| formula | symmetry | functional | result |
|---|---|---|---|
| intermetallic CoPtAl2 | #123 | r2SCAN meta-GGA | field gradient Vzz (Co) 1.23 ×10²¹ V/m²; quadrupole coupling size (Co) 12.5 MHz; highest NQR line (Co) 2.69 MHz; field gradient Vzz (Al) 0.07 ×10²¹ V/m²; field gradient's asymmetry (Al) 0.01 |
| sodium silver chromium chloride (Na2AgCrCl6) | #14 | r2SCAN+U | field gradient Vzz (Na) 0.45 ×10²¹ V/m²; field gradient's asymmetry (Na) 0.97; quadrupole coupling size (Na) 1.13 MHz; highest NQR line (Na) 0.647 MHz; field gradient Vzz (Ag) 1.01 ×10²¹ V/m²; field gradient's asymmetry (Ag) 0.95 |
| Ba3SrMo4O16 | P1 | r2SCAN meta-GGA | field gradient Vzz (Sr) -2.38 ×10²¹ V/m²; field gradient's asymmetry (Sr) 0.19; quadrupole coupling size (Sr) 17.6 MHz; highest NQR line (Sr) 2.92 MHz |
| Gd2SiAt2 | #164 | r2SCAN+rVV10 | field gradient Vzz (Gd) 0.134 ×10²¹ V/m²; field gradient's asymmetry (Gd) 0.83; quadrupole coupling size (Gd) 4.11 MHz; highest NQR line (Gd) 2.28 MHz; field gradient Vzz (Si) -0.018 ×10²¹ V/m²; field gradient's asymmetry (Si) 0.37 |
| silver indium hafnium sulfide (AgInHfS4) | #74 | r2SCAN meta-GGA | field gradient Vzz (Ag) 1.21 ×10²¹ V/m²; field gradient's asymmetry (Ag) 0.08; field gradient Vzz (In) 8.99 ×10²¹ V/m²; field gradient's asymmetry (In) 0.33; quadrupole coupling size (In) 168 MHz; highest NQR line (In) 27.7 MHz |
| potassium nickel selenide (K2NiSe2) | #71 | r2SCAN+rVV10 | field gradient Vzz (K) 2.06 ×10²¹ V/m²; field gradient's asymmetry (K) 0.33; quadrupole coupling size (K) 3.01 MHz; highest NQR line (K) 1.53 MHz; field gradient Vzz (Ni) -13.5 ×10²¹ V/m²; field gradient's asymmetry (Ni) 0.01 |
| lithium magnesium indium bromide (LiMgIn2Br5) | #36 | r2SCAN+rVV10 | field gradient Vzz (Li) 0.081 ×10²¹ V/m²; field gradient's asymmetry (Li) 0.60; quadrupole coupling size (Li) 0.079 MHz; highest NQR line (Li) 0.042 MHz; field gradient Vzz (Mg) 0.30 ×10²¹ V/m²; field gradient's asymmetry (Mg) 0.04 |
| BC8 silicon | - | r2SCAN meta-GGA | field gradient Vzz (Si) -1.41 ×10²¹ V/m²; field gradient's asymmetry (Si) 0.00 |
| TlGeAsTe3 | #11 | r2SCAN+rVV10 | field gradient Vzz (As) -4.06 ×10²¹ V/m²; field gradient's asymmetry (As) 0.39; quadrupole coupling size (As) 30.5 MHz; highest NQR line (As) 15.6 MHz |
| Cr3AsN | #140 | r2SCAN meta-GGA | field gradient Vzz (As) -6.10 ×10²¹ V/m²; field gradient's asymmetry (As) 0.00; quadrupole coupling size (As) 45.9 MHz; highest NQR line (As) 22.9 MHz; field gradient Vzz (N) 0.21 ×10²¹ V/m²; field gradient's asymmetry (N) 0.00 |
| YPtSn3 | I4mm | r2SCAN meta-GGA | field gradient Vzz (Y) -1.85 ×10²¹ V/m²; field gradient's asymmetry (Y) 0.00 |
| strontium ruthenium zinc carbide (SrRu2Zn2C) | #123 | r2SCAN meta-GGA | field gradient Vzz (C) 3.92 ×10²¹ V/m²; field gradient's asymmetry (C) 0.00 |
| AgIn2AsSe2 | I-4m2 | r2SCAN+rVV10 | field gradient Vzz (As) 0.84 ×10²¹ V/m²; field gradient's asymmetry (As) 0.00; quadrupole coupling size (As) 6.30 MHz; highest NQR line (As) 3.15 MHz; field gradient Vzz (Se) -18.0 ×10²¹ V/m²; field gradient's asymmetry (Se) 0.70 |
| Hf2Cr3Co | C2/m | r2SCAN meta-GGA | field gradient Vzz (Hf) -5.79 ×10²¹ V/m²; field gradient's asymmetry (Hf) 0.16; quadrupole coupling size (Hf) 472 MHz; highest NQR line (Hf) 101 MHz; field gradient Vzz (Co) -6.06 ×10²¹ V/m²; field gradient's asymmetry (Co) 0.31 |
| potassium rhenium fluoride (K3ReF8) | #186 | r2SCAN meta-GGA | field gradient Vzz (K) -1.09 ×10²¹ V/m²; field gradient's asymmetry (K) 0.16; quadrupole coupling size (K) 1.58 MHz; highest NQR line (K) 0.796 MHz; field gradient Vzz (Re) 18.7 ×10²¹ V/m²; field gradient's asymmetry (Re) 0.00 |
| intermetallic VMnGa5 | #65 | r2SCAN meta-GGA | field gradient Vzz (V) -4.33 ×10²¹ V/m²; field gradient's asymmetry (V) 0.35; quadrupole coupling size (V) 5.44 MHz; highest NQR line (V) 1.15 MHz; field gradient Vzz (Mn) -5.48 ×10²¹ V/m²; field gradient's asymmetry (Mn) 0.55 |
| Ca3Rh2Bi4 | C2/m | r2SCAN+rVV10 | field gradient Vzz (Rh) 2.84 ×10²¹ V/m²; field gradient's asymmetry (Rh) 0.55 |
| intermetallic KAuSn3 | #107 | r2SCAN meta-GGA | field gradient Vzz (K) 0.72 ×10²¹ V/m²; field gradient's asymmetry (K) 0.00; quadrupole coupling size (K) 1.05 MHz; highest NQR line (K) 0.526 MHz |
| Mg3PoSe2 | #9 | r2SCAN+rVV10 | field gradient Vzz (Po) -6.16 ×10²¹ V/m²; field gradient's asymmetry (Po) 0.43 |
| niobium zinc tin carbide (Nb4ZnSnC2) | #187 | r2SCAN meta-GGA | field gradient Vzz (C) 0.07 ×10²¹ V/m²; field gradient's asymmetry (C) 0.00 |
| C24H20AsI | I-4 | r2SCAN+rVV10 | field gradient Vzz (As) 0.61 ×10²¹ V/m²; field gradient's asymmetry (As) 0.00; quadrupole coupling size (As) 4.61 MHz; highest NQR line (As) 2.30 MHz; field gradient Vzz (I) 3.97 ×10²¹ V/m²; field gradient's asymmetry (I) 0.00 |
| ruthenium aluminum arsenide (Ru2AlAs) | #123 | r2SCAN meta-GGA | field gradient Vzz (Ru) -5.38 ×10²¹ V/m²; field gradient's asymmetry (Ru) 0.33; quadrupole coupling size (Ru) 59.8 MHz; highest NQR line (Ru) 17.6 MHz; field gradient Vzz (Al) -1.30 ×10²¹ V/m²; field gradient's asymmetry (Al) 0.00 |
| intermetallic MgTi2Ni2 | #127 | r2SCAN meta-GGA | field gradient Vzz (Mg) 1.83 ×10²¹ V/m²; field gradient's asymmetry (Mg) 0.00; quadrupole coupling size (Mg) 8.81 MHz; highest NQR line (Mg) 2.64 MHz; field gradient Vzz (Ti) -2.90 ×10²¹ V/m²; field gradient's asymmetry (Ti) 0.64 |
| intermetallic Zr6RuAl2 | #189 | r2SCAN meta-GGA | field gradient Vzz (Ru) 14.4 ×10²¹ V/m²; field gradient's asymmetry (Ru) 0.00; quadrupole coupling size (Ru) 160 MHz; highest NQR line (Ru) 48.1 MHz; field gradient Vzz (Al) 3.28 ×10²¹ V/m²; field gradient's asymmetry (Al) 0.00 |